DFT results

crystal  space group  case  functional  remark  result
NiSnTeO6  P-31c  at 600 K  r2SCAN+U  -  lattice thermal conductivity within one 100 nm grain (a) 6.7 W/(m K); lattice thermal conductivity within one 100 nm grain (b) 6.7 W/(m K); lattice thermal conductivity within one 100 nm grain (c) 7.3 W/(m K)
Sc$_3$GeS$_2$  Immm  -  GGA-PBEsol  -  formation energy -1.66 eV/atom
C15H20N4  C2/m  -  r2SCAN+rVV10  -  electron density of states mass 9.2 m_e; effective density of conduction states at 300 K 7.1e+20 per cm³; distance to the next conduction band 0.05 eV; hole mass 7.0 m_e; hole density of states mass 8.7 m_e; effective density of valence states at 300 K 6.4e+20 per cm³
BaB$_2$Se$_6$(001)/zinc tin arsenide (100)  -  -  r2SCAN+rVV10 with HSE06 band edges  -  valence offset (film less substrate) -1.59 eV; conduction offset (film less substrate) 0.36 eV
NiCu  P6$_3$/mmc  (10-10) slab, 8.6-Å-thick slab  WC  doubtful: it includes the strain energy of another functional's geometry  surface energy 2.07 J/m2
SrZrV$_2$O$_8$  P-3m1  -  r²SCAN  -  r2SCAN gap without the coupling 3.44 eV
Ba2As  I4/mmm  -  r2SCAN+rVV10  -  shear modulus 17.3 GPa; Young's modulus 43.3 GPa; Poisson ratio 0.25; density 5.23 g/cm³; hydrostatic bulk modulus 28.0 GPa; universal anisotropy index 0.55
Hf$_3$Ta$_2$Ga$_3$  P6$_3$/mcm  -  r²SCAN  -  elastic constant (C11) 292 GPa; elastic constant (C12) 113 GPa; elastic constant (C13) 63.4 GPa; elastic constant (C33) 327 GPa; elastic constant (C44) 93.1 GPa
Sr$_5$In$_2$P$_6$  Pbam  -  r2SCAN+rVV10  -  field gradient Vzz (In) 13.7 ×10²¹ V/m²; field gradient's asymmetry (In) 0.06; quadrupole coupling size (In) 256 MHz; highest NQR line (In) 42.7 MHz
AlWO$_4$  C2/m  -  r2SCAN with independent particles and G0W0's gap, where absorption reaches 1 per μm  by direct transitions alone, 0.10 eV above the indirect gap  photon energy at which absorption reaches 1 per μm 2.81 eV
Hf$_{10}$MnSb$_5$  I422  -  r²SCAN  -  nearest neighbours (Hf–Hf) 2.78 Å; nearest neighbours (Mn–Sb) 2.78 Å; nearest neighbours (Hf–Mn) 2.87 Å; nearest neighbours (Hf–Sb) 2.91 Å
Ta3Co on amorphous ZrO2  -  -  r²SCAN  a learned potential made the glass  work function of the parted electrode 4.08 eV; unrelaxed work of separation 3.92 J/m²
Ba$_5$P$_9$  Fdd2  -  r2SCAN+rVV10  -  nearest neighbours (P–P) 2.17 Å; nearest neighbours (Ba–P) 3.13 Å
LaPd$_5$As$_2$  Immm  -  r²SCAN  -  elastic constant (C11) 172 GPa; elastic constant (C12) 87.2 GPa; elastic constant (C13) 99.8 GPa; elastic constant (C22) 242 GPa; elastic constant (C23) 119 GPa; elastic constant (C33) 188 GPa
Dy$_3$Fe$_2$Si$_3$  Cmcm  -  r²SCAN  4f moments left out  magnetic moment 0.00 μB/atom
Ta$_4$GaC$_3$  P6$_3$/mmc  -  r²SCAN  -  magnetic moment 0.00 μB/atom